compound	theory	relative change in cell volume on going from DFT to auxiliary-field QMC [%]
cubic double perovskite Sr₂AlSbO₆	AFQMC on the volume (against r²SCAN)	-0.2